{"compound": "Sb0.533Bi1.467Te3", "space_group": "R-3m", "system": "randomly substituted solid solution", "method": "HSE06 hybrid DFT", "theoretical bowing parameter b of the energy gap [eV]": 0.17}